Calculated properties

According to DFT-PBEsol, BiOBr (space group Pnma) (+2.25% biaxial (001) strain at constant perpendicular cell length) (remark: without LO-TO splitting) has a highest-frequency Γ mode without LO–TO splitting of 481 cm-1.

At the BEEF-vdW against the same mixture level, Be10Al2C5N2 (space group R3m) (compare: mixture) shows a reaction energy for formation from competing phases with the BEEF-vdW functional of 41 meV per atom.